Q: What does r²SCAN+U+rVV10 give for rhombohedral BaNi2(AsO4)2 (R-3)?
A: The unit cell volume (hexagonal axes) is 492.2 Å³ and the number of formula units Z is 3.

Q: What does DFT (r2SCAN) give for rhombohedral MnTiF6 (R-3)?
A: The volume of the unit cell (hexagonal axes, 24 atoms) is 331.1 Å³.

Q: What does DFT (r2SCAN) give for monoclinic NbV4N2 (C2/m)?
A: The conventional cell volume is 161.8 Å³ and the number of formula units Z is 2.

Task: estimate the DFT (PBEsol) result for rhombohedral Li8HfO6 (R-3).
Answer: unit cell volume (hexagonal axes) 393.2 Å³ and number of formula units Z 3

Task: estimate the DFT (r2SCAN) result for orthorhombic Ca3PtAg2 (Cmmm).
Answer: unit cell volume (24 atoms) 563.0 Å³ and volume per atom 23.46 Å³

Task: estimate the DFT (r2SCAN) result for hexagonal Sc2Co12P7 (P-6).
Answer: unit cell volume (Z = 1) 237.7 Å³

Task: estimate the MACE-MPA-0+D3(BJ) (machine-learned potential) result for orthorhombic ZrGeO4 (Pmn2_1).
Answer: unit-cell volume (Z = 2) 135.9 Å³ and volume per atom 11.33 Å³

Q: What does DFT (PBEsol) give for InAl3P2Sb2 (P3m1)?
A: The unit cell volume is 206.9 Å³, the number of formula units Z is 1 and the volume per atom is 25.86 Å³.

Q: What does r²SCAN+D4 give for orthorhombic TaO2(OH) (Ima2)?
A: The cell volume is 242.0 Å³ and the number of formula units Z is 4.

Q: What does DFT (PBEsol) give for rhombohedral Ca3Ag7Zn2 (R-3m)?
A: The conventional cell volume (hexagonal axes) is 720.4 Å³ and the number of atoms in the cell is 36.

Q: What does DFT (PBEsol) give for orthorhombic Fe5Cd (Cmmm)?
A: The unit-cell volume (12 atoms) is 148.7 Å³.

Task: estimate the PET-OMat-S (machine-learned potential) result for trigonal TiYO3 (P3m1).
Answer: unit cell volume 60.45 Å³ and number of formula units Z 1

Q: What does DFT (PBEsol) give for AgCl (P42/mnm)?
A: The conventional cell volume (Z = 4) is 213.1 Å³ and the volume per atom is 26.64 Å³.

Q: What does DFT (PBE) give for hexagonal Ho3Ta2B10 (P6/mmm)?
A: The unit cell volume (15 atoms) is 158.7 Å³.

Q: What does LAK give for bcc Li?
A: The volume of the conventional unit cell is 41.82 Å³ and the number of atoms in the cell is 2.

Q: What does DFT (r2SCAN) give for ferroelectric NaNO2?
A: The unit cell volume (Z = 2) is 103.6 Å³ and the volume per atom is 12.95 Å³.

Task: estimate the r²SCAN+rVV10 result for rhombohedral P3NSe3 (R3).
Answer: unit cell volume (hexagonal axes) 472.5 Å³ and number of formula units Z 3

Q: What does DFT (r2SCAN) give for tetragonal TiTa3Nb4 (P4/mmm)?
A: The unit-cell volume is 143.3 Å³, the number of formula units Z is 1 and the volume per atom is 17.91 Å³.

Task: estimate the DFT (r2SCAN) result for ScNi4Ga2Al (R-3m).
Answer: unit-cell volume (hexagonal axes, 24 atoms) 304.1 Å³

Task: estimate the r²SCAN+rVV10 result for orthorhombic TaHf2MoCo2 (Fmm2).
Answer: volume of the unit cell 375.7 Å³, number of atoms in the cell 24 and volume per atom 15.65 Å³

Q: What does r²SCAN+rVV10 give for monoclinic LaAgSnTe3 (P2_1/m)?
A: The conventional cell volume (Z = 2) is 377.8 Å³.

Q: What does r²SCAN+rVV10 give for monoclinic BeV2O6 (C2)?
A: The cell volume V (Z = 2) is 322.2 Å³.

Task: estimate the r²SCANh result for tetragonal Tl3AsO4 (I-42m).
Answer: volume of the unit cell 318.1 Å³ and number of formula units Z 2

Q: What does DFT (r2SCAN) give for tetragonal BiUO (P4/nmm)?
A: The cell volume (Z = 2) is 128.9 Å³.